DFT results

r2SCAN+rVV10 run on Ca6Sb2AsP (P21/c) finished: second-order elastic constant C46 = -0.6 GPa